DFT results

Compound  Symmetry  Theory  Result
caesium dihydrogen phosphate  P21/m  r2SCAN+rVV10  unit cell volume (16 atoms) 223.4 Å³
Ti4Au4Al3In  Imm2  PBEsol  unit cell volume (24 atoms) 395.4 Å³; volume per atom 16.47 Å³
ZnBaGeSi2  I-4m2  r2SCAN+SOC  unit cell volume (Z = 2) 213.3 Å³
LiNbO3-type MgTiO3  R3c  PBEsol  unit cell volume (hexagonal axes) 304.7 Å³; number of atoms in the cell 30
W3VGeSi7  P4mm  vdW-DF3-opt2  unit cell volume (12 atoms) 163.7 Å³
SnNi2Sc2Te  R3m  PBEsol  unit cell volume (hexagonal axes, Z = 3) 332.7 Å³
AuLiF2  R-3m  HSE06  unit cell volume (hexagonal axes, Z = 3) 148.3 Å³; volume per atom 12.36 Å³
ZnCaSeS  P3m1  HSE06  unit cell volume 109.0 Å³; number of formula units Z 1